DFT results

Task: estimate the r2SCAN with HSE06 band edges result for Zr substituting for Sc (ZrSc) in Sc4SeS5 in C2/m (Wyckoff 4i, at 0.18 0 0.12 in direct coordinates) (remark: Its formation energy is below zero at every Fermi level, so either the crystal takes up this defect in bulk, or a competing phase that would limit it isn't listed).
Answer: donor level (+1/0) above Ev 0.97 eV and donor ionization energy (+1/0) 0.02 eV

Task: estimate the DFT-r2SCAN result for AgSc5S8 in F-43m.
Answer: one-dimensional rms displacement of Ag atoms at 298 K 0.124 Å, one-dimensional rms displacement of Sc atoms at 298 K 0.099 Å and one-dimensional rms displacement of S atoms at 298 K 0.098 Å